Task: estimate the r2SCAN result for La2SiO4Se [Pbcm].
Answer: electric field gradient (EFG) Vzz at silicon nuclei 2.09 ×10²¹ V/m², η of the EFG at Si 0.12, electric field gradient (EFG) Vzz at selenium nuclei 2.33 ×10²¹ V/m² and η of the EFG at Se 0.30

Q: What does r2SCAN give for BaPt2GaGe [P4/nmm, no. 129]?
A: The electric field gradient (EFG) Vzz at gallium nuclei is -1.49 ×10²¹ V/m², the η of the EFG at Ga is 0.00, the absolute value of eQV_zz/h at the gallium nucleus is 6.16 MHz, the highest Ga NQR frequency is 3.08 MHz and the η of the EFG at Ge is 0.00.

Q: What does r2SCAN give for Li2Mg2RhPdZn2 [P-4m2]?
A: The electric field gradient (EFG) Vzz at magnesium nuclei is -0.36 ×10²¹ V/m², the η of the EFG at Mg is 0.79, the absolute value of eQV_zz/h at the magnesium nucleus is 1.73 MHz, the highest Mg NQR frequency is 0.474 MHz, the electric field gradient (EFG) Vzz at rhodium nuclei is -0.71 ×10²¹ V/m² and the η of the EFG at Rh is 0.00.

Q: What does r²SCAN+U give for K2Fe(SO4)2·2H2O [P-1, no. 2]?
A: The electric field gradient (EFG) Vzz at sulfur nuclei is -1.53 ×10²¹ V/m², the η of the EFG at S is 0.87, the absolute value of eQV_zz/h at the sulfur nucleus is 2.56 MHz and the highest S NQR frequency is 1.43 MHz.